InTe2 (space group C2/m) was studied in r²SCAN+rVV10, where its rigidity modulus equals 12.2 GPa, its Young modulus equals 32.0 GPa, its Poisson's ratio (μ) equals 0.30, its mass per unit volume equals 6.29 g/cc, its bulk modulus under hydrostatic loading equals 25.0 GPa and its universal anisotropy index A^U equals 1.3.